According to r2SCAN, ReN in Pm-3m has a net magnetic moment μ of 0.00 μB per atom. At the r2SCAN level, Pd40PrSn8Y7 in I4/mmm, tetragonal (remark: 4f moments left out) shows a net magnetic moment μ of 0.00 μB per atom. According to WC, Ce2H2STe in P-3m1, trigonal has a net magnetic moment μ of 0.32 μB per atom. At the r2SCAN level, LaMnFeGe2 in I-4m2 shows a net magnetic moment μ of 0.00 μB per atom. At the r2SCAN level, C4NZr8 in R-3m, rhombohedral shows a net magnetic moment μ of 0.00 μB per atom. At the r²SCAN+U level, CoNiO3 in R-3, rhombohedral shows a net magnetic moment μ of 0.20 μB per atom. At the r2SCAN level, Sc4Ag3Ga2 in C2/m shows a net magnetic moment μ of 0.00 μB per atom. At the r²SCAN+rVV10 level, Br6LiTcTl in P-31c, trigonal shows a net magnetic moment μ of 0.00 μB per atom. According to r2SCAN, GdN4NbSi in Cmcm, orthorhombic (remark: the magnetic order is undecided) has a net magnetic moment μ of 1.00 μB per atom. According to r2SCAN, F6NpRb3 in C2, monoclinic has a net magnetic moment μ of 0.40 μB per atom. According to r2SCAN, CoMn3Pt12 in P4/mmm, tetragonal has a net magnetic moment μ of 1.08 μB per atom. At the BEEF-vdW level, inverse spinel Fe2NiO4 in Imma, orthorhombic shows a net magnetic moment μ of 0.29 μB per atom. Measurements on Fe2NiO4 (spinel, Fd-3m) find a saturation moment per atom of 0.329 μB (low temperature). At the r²SCAN+U+rVV10 level, Br5CoCu2 in Cm, monoclinic shows a net magnetic moment μ of 0.25 μB per atom. According to HSE06, AlGeTe3 in P-31m, trigonal has a net magnetic moment μ of 0.00 μB per atom. According to r2SCAN, CCa2Co2Si2 in C2/m, monoclinic has a net magnetic moment μ of 0.00 μB per atom. At the HSEsol level, CsCl-type MnNi (uniaxial strain ∥ [110]: +1.6%, transverse dimensions constant) shows a net magnetic moment μ of 2.50 μB per atom. According to r²SCAN+U+rVV10, AgCl6K3Mn in R-3c, rhombohedral has a net magnetic moment μ of 0.00 μB per atom. According to r2SCAN, Al3Pd2U in P6/mmm, hexagonal has a net magnetic moment μ of 0.00 μB per atom. At the r²SCAN+rVV10 level, GeO in P21/c, monoclinic shows a net magnetic moment μ of 0.00 μB per atom. At the HSE06 level, BCsN2Na2 in I4/mmm, tetragonal shows a net magnetic moment μ of 0.00 μB per atom. According to r2SCAN, CsCl-type FeRh has a net magnetic moment μ of 2.21 μB per atom. When it is measured, the saturation moment per atom is 1.85 μB (CsCl-type, polycrystal, 52.0 at.% Rh; high-temperature ferromagnetic phase, extrapolated to 0 K, magnetization). At the r²SCAN+rVV10 level, LiN3 in C2/m, monoclinic shows a net magnetic moment μ of 0.00 μB per atom. According to r²SCAN+rVV10, PbBiTe2 in R-3m has a net magnetic moment μ of 0.00 μB per atom. According to HSE06, Co2P2Y in I4/mmm, tetragonal (-1.6% biaxial strain parallel to (100)) has a net magnetic moment μ of 0.36 μB per atom. At the r²SCAN+rVV10 level, AuGaTe2 in Ibam, orthorhombic shows a net magnetic moment μ of 0.00 μB per atom. At the r2SCAN level, cubic BaF2 in Fm-3m, cubic shows a net magnetic moment μ of 0.00 μB per atom. At the r²SCAN+U level, CoFeO6Pa in P42nm, tetragonal shows a net magnetic moment μ of 0.67 μB per atom. At the r²SCAN+rVV10 level, BaK2Se4U in P2/m, monoclinic shows a net magnetic moment μ of 0.25 μB per atom. According to r2SCAN, Sc3AgAl2 in P4/mmm has a net magnetic moment μ of 0.00 μB per atom. At the LDA level, FeIrZr2 in P4/mmm, tetragonal (uud state) shows a net magnetic moment μ of 0.10 μB per atom. At the BEEF-vdW level, Cl4Os in Cmmm, orthorhombic (+2% biaxial strain parallel to (001)) shows a net magnetic moment μ of 0.00 μB per atom. According to PBEsol, Ba2MnMoO6 in Fm-3m (at 10 GPa) (remark: doubtful) has a net magnetic moment μ of 0.11 μB per atom.